First-principles data

compound; space group; functional; unit cell volume (80 atoms) [Å³]
Cu3MoO6; C2/c, monoclinic; DFT (r2SCAN); 904.8